Computed values

Compound  Space group  Method  Result
AgMnF4·4H2O  P21/m  r2SCAN+U+rVV10  electron density of states mass 2.8 m_e; effective density of conduction states at 300 K 1.2e+20 per cm³; distance to the next conduction band of its spin 0.22 eV; distance to the conduction bottom of the other spin 2.28 eV; hole mass 4.5 m_e; hole density of states mass 9.7 m_e
Cl6KTl2U  C2/m, #12  r2SCAN+U  electron density of states mass 0.58 m_e; effective density of conduction states at 300 K 1.1e+19 per cm³; distance to the next conduction band of its spin 0.87 eV; distance to the conduction bottom of the other spin 0.02 eV; hole density of states mass 22 m_e; effective density of valence states at 300 K 2.5e+21 per cm³